[r2SCAN] beta-uranium disilicide: number of 6d electrons per uranium atom in filled states = 2.9, band center ε_6d − EF of occupied U states = -3.35 eV, number of 5f electrons per uranium atom in filled states = 3.0, band center ε_5f − EF of occupied U states = -0.69 eV, number of 3p electrons per silicon atom in filled states = 2.6, band center ε_3p − EF of occupied Si states = -4.14 eV
[HSE06] wurtzite boron arsenide [No. 186]: calculated electronic band gap = 1.78 eV; vs measured: BAs (zincblende, F-43m): band gap = 1.82 eV
[r2SCAN] V2Rh9Zn [No. 123]: spectral extent of optical hyperbolicity = 0.00 eV, mean imaginary dielectric constant ε₂ due to interband transitions at wavelengths of 800 to 2500 nm = 77
[perturbation theory (r2SCAN)] Li2ZnSnS4 [No. 7]: high-frequency dielectric constant ε∞ used in the AMSET calculation = 4.7
[HSE06] Na5Al3F14 [No. 128], (100) slab, top layer half a plane of F, then 2 Na, from the bulk band edges: E_vac − E_VBM = 8.92 eV
[BEEF-vdW] Cs2SrCaI6 [Fm-3m] (remark: doubtful): direction-averaged hole mass mh (harmonic mean) = 1.288 m_0
[r2SCAN] Na3Cu3P2 [R-3m]: calculated electronic band gap = 0.55 eV
[r2SCAN+rVV10] Li2CaNpTe4 [No. 10]: average volume per atom = 29.0 A^3/atom
[r2SCAN] CoNi6Zn [No. 123]: d ln M/d ln V = 0.89, bulk modulus under hydrostatic loading = 203 GPa
[EAM (force field)] Co2PdNi [No. 187]: Voigt–Reuss–Hill shear modulus = 54.71 GPa, isotropic Young's modulus in the Voigt–Reuss–Hill (VRH) scheme = 147.6 GPa, C11 = 247.1 GPa, C12 = 145.0 GPa, C13 = 105.9 GPa, C33 = 261.0 GPa
[r2SCAN] LuAg2GaS4 [No. 82]: frequency of the lowest Γ-point optical mode (negative values denote imaginary frequencies) = 28.56 cm-1
[PBEsol] Ag5Pd [R32] (remark: without LO-TO splitting): ω_max(Γ) = 187 cm-1